First-principles data

tetragonal Ca2Sr2Zn [No. 139] / DFT-r2SCAN / first-neighbor distance r(Sr–Zn): 3.36 angstrom / nearest-neighbour spacing d(Ca–Ca): 3.95 angstrom
tetragonal Pd9TeY2 [No. 123] / DFT-r2SCAN / nearest-neighbour spacing d(Pd–Pd): 2.86 angstrom / first-neighbor distance r(Pd–Te): 2.86 angstrom / first-neighbor distance r(Y–Pd): 2.88 angstrom
hexagonal ScZn6Zr [No. 187] / DFT-r2SCAN / nearest-neighbour spacing d(Zn–Zn): 2.69 angstrom / first-neighbor distance r(Sc–Zn): 2.80 angstrom / first-neighbor distance r(Zr–Zn): 2.81 angstrom
tetragonal Pd6TeZr [No. 123] / DFT-r2SCAN / nearest-neighbour spacing d(Pd–Pd): 2.80 angstrom / first-neighbor distance r(Zr–Pd): 2.80 angstrom / first-neighbor distance r(Pd–Te): 2.84 angstrom
Ba2Pt3AgGe4 [P-4m2] / DFT-r2SCAN / first-neighbor distance r(Pt–Ge): 2.57 angstrom / first-neighbor distance r(Ag–Ge): 2.64 angstrom / first-neighbor distance r(Ba–Ge): 3.39 angstrom
Sc2Mg3Ga3 [Pm] / DFT-r2SCAN / first-neighbor distance r(Mg–Ga): 2.83 angstrom / first-neighbor distance r(Sc–Ga): 2.87 angstrom / nearest-neighbour spacing d(Mg–Mg): 2.89 angstrom
monoclinic CsHgPuTe3 [No. 11] / r2SCAN+rVV10 / first-neighbor distance r(Hg–Te): 2.78 angstrom / first-neighbor distance r(Pu–Te): 3.10 angstrom / first-neighbor distance r(Cs–Te): 3.77 angstrom
Sr2Au6InAl [C2/m] / DFT-r2SCAN / first-neighbor distance r(Au–Al): 2.55 angstrom / first-neighbor distance r(Au–In): 2.76 angstrom / first-neighbor distance r(Sr–Au): 3.27 angstrom
hexagonal Ir7La2 [No. 194] / DFT-r2SCAN / nearest-neighbour spacing d(Ir–Ir): 2.61 angstrom / first-neighbor distance r(La–Ir): 3.10 angstrom
orthorhombic La2RhS [No. 63] / r2SCAN+rVV10 / first-neighbor distance r(La–S): 2.90 angstrom / first-neighbor distance r(La–Rh): 2.93 angstrom
cubic Ra2CmTaO6 [No. 225] / DFT-r2SCAN / first-neighbor distance r(Ta–O): 2.00 angstrom / nearest-neighbour distance d(Cm–O): 2.33 angstrom / first-neighbor distance r(Ra–O): 3.07 angstrom
rhombohedral As2Ga2Sr [No. 166] / r2SCAN+rVV10 / nearest-neighbour spacing d(Ga–Ga): 2.42 angstrom / first-neighbor distance r(Ga–As): 2.53 angstrom / first-neighbor distance r(Sr–As): 3.12 angstrom